We ran r2SCAN+rVV10 on Cr2B in I4/mcm and found that its cell volume V is 110.2 Å³ and its number of atoms in the cell is 12.
We ran PBEsol on Zr2NbCN2 in P-3m1 and found that its cell volume V (6 atoms) is 69.78 Å³ and its volume per atom is 11.63 Å³.
When Ta₈PdSe in P4/nmm is calculated with PBE, the cell volume V is 371.4 Å³ and the number of atoms in the cell is 20.
When Y2AlThN4H in I4/mcm is calculated with r²SCAN, the cell volume V is 451.4 Å³, the number of atoms in the cell is 36 and the volume per atom is 12.54 Å³.
When CaTiN₂ in P6̄m2 is calculated with PBEsol, the cell volume V (4 atoms) is 53.69 Å³.
When Eu₄IrCd in F4̄3m is calculated with PBE+U, the cell volume V (96 atoms) is 3138 Å³.
When Rh2PtCu in R3m is calculated with r²SCAN, the cell volume V (hexagonal axes, Z = 3) is 164.4 Å³.
We ran PBEsol on TaHfWMo in F4̄3m and found that its cell volume V (16 atoms) is 272.3 Å³.
When Ti₄GeC₂S in P6̄m2 is calculated with r²SCAN, the cell volume V is 103.2 Å³ and the number of formula units Z is 1.
When VP₂O₇ in P1̄ is calculated with r²SCAN, the cell volume V (20 atoms) is 250.4 Å³.
When Ni₅Si₃ in P6₃/mcm is calculated with r²SCAN, the cell volume V (16 atoms) is 177.9 Å³.
When In₁₁P₈Te₄ in P4̄2m is calculated with r2SCAN+rVV10, the cell volume V (23 atoms) is 658.7 Å³.
We ran PET-OMat-S+D3(BJ) (machine-learned potential) on GaScIn2N4 in R3m and found that its cell volume V (hexagonal axes) is 277.2 Å³ and its number of formula units Z is 3.
We ran PET-OMat-S (machine-learned potential) on La₆RuTe₅ in C2/m and found that its cell volume V (24 atoms) is 806.0 Å³.
We ran LDA on α-elemental tin in Fd3̄m and found that its cell volume V is 263.8 Å³ and its number of atoms in the cell is 8.
We ran r2SCAN+rVV10 on W₃MoTe₈ in P6̄m2 and found that its cell volume V is 308.3 Å³ and its number of atoms in the cell is 12.
We ran PBE+D3(BJ) on Cu₂GaAl₃ in Pmmm and found that its cell volume V is 94.99 Å³ and its number of atoms in the cell is 6.
When TiTaMn2Ir2Al2 in P-4m2 is calculated with r²SCAN, the cell volume V is 110.4 Å³ and the number of formula units Z is 1.
We ran LDA on InMnVH6 in P312 (remark: doubtful) and found that its cell volume V is 85.56 Å³, its number of formula units Z is 1 and its volume per atom is 9.507 Å³.
When AuSnBi in P-43m is calculated with TM, the cell volume V (Z = 4) is 316.0 Å³ and the volume per atom is 26.33 Å³.
We ran MACE-MPA-0+D3(BJ) (machine-learned potential) on MgCd₃TeSe₃ in R3m and found that its cell volume V (hexagonal axes, 24 atoms) is 712.4 Å³.
When Hf₂Sn in I4/mmm is calculated with HSEsol, the cell volume V is 127.2 Å³ and the number of formula units Z is 2.
When Cd₃ZnSeSTe₂ in Cm is calculated with PBEsol, the cell volume V (16 atoms) is 456.1 Å³.
When HfNb₂Si₃Ge₃ in C2 is calculated with SevenNet-l3i5 (machine-learned potential), the cell volume V is 287.6 Å³ and the number of atoms in the cell is 18.